DFT results

antiperovskite Mg3SbN, point defect Na_Mg
functional: a hydrogen-like model (on r2SCAN's band mass)
remark: a hydrogen-like estimate
EA − E_VBM of the defect (HSE06): 0.01 eV
ionisation energy of the defect's deepest level with respect to the nearer band edge (HSE06): 0.01 eV